Simulation summary

## bcc Bi
GGA-PBE results
unit cell volume: 62.97 Å³
number of atoms in the cell: 2

## LaNi2Ge (space group #51)
r²SCAN results
unit cell volume: 142.9 Å³
number of atoms in the cell: 8
volume per atom: 17.86 Å³

## BaCd3Se4 (space group P63/mmc)
HSE results
unit cell volume (Z = 2): 411.4 Å³

## CaTlInBr4 (space group #8)
GGA-PBEsol results
unit cell volume: 466.7 Å³
number of formula units Z: 2
volume per atom: 33.33 Å³

## calcite-type InBO3
LDA results
unit cell volume (hexagonal axes, Z = 6): 307.7 Å³

## MnCoAl (space group #107)
GGA-PBEsol results
unit cell volume: 69.53 Å³
number of atoms in the cell: 6

## K3Br2Cl (space group #63)
GGA-PBEsol results
unit cell volume: 806.5 Å³
number of formula units Z: 4

## SrAl2C2 (space group P-3m1)
rSCAN results
unit cell volume: 70.48 Å³
number of atoms in the cell: 5

## Ta2CoAl3 (space group #166)
HSE results
unit cell volume (hexagonal axes, Z = 3): 260.7 Å³

## VPtB (space group #63)
SevenNet-0 (machine-learned potential) results
unit cell volume: 137.9 Å³
number of formula units Z: 4

## Te3SeO12 (space group #3)
r²SCAN results
unit cell volume (16 atoms): 196.4 Å³
volume per atom: 12.28 Å³

## Si4Ge3C (space group P-43m)
GFN1-xTB (tight binding) results
unit cell volume: 155.9 Å³
number of formula units Z: 1